Calculated properties

When the (001) surface of Pd2Ta (I4/mmm) (16.7 Å thin film) is calculated with DFT-HSE06, the work function φ is 5.24 eV. When the (010) surface of AuPdCa2 (P21/m) (6.7 Å thin film) is calculated with r²SCAN+SOC, the work function φ is 3.18 eV. When the (011) surface of RuTa11 (Immm) (Ta-terminated, with Ta, Ta, Ta, Ta and Ta beneath) is calculated with DFT-r2SCAN, the work function φ is 3.77 eV. When the (131) surface of LaNiGa2 (Cmmm) (no spin) is calculated with DFT-r2SCAN, the work function φ is 3.44 eV. When the (100) surface of MgGa5 (C2/m) (9.1 Å film) is calculated with DFT-PBEsol, the work function φ is 4.11 eV. We ran DFT-r2SCAN on the (0001) surface of hexagonal close-packed zinc and found that its work function φ is 4.10 eV. As measured, it has a work function of 4.26 eV ((0001) face, photoelectric). When the (101) surface of CaBe2Ge2-type Ir2HoSi2 (terminated by 2 Ho, with IrSi beneath) is calculated with DFT-r2SCAN, the work function φ is 2.75 eV. We ran r²SCAN+rVV10 on the (0001) surface of CeNi3 (P63/mmc) (no spin) and found that its work function φ is 3.50 eV.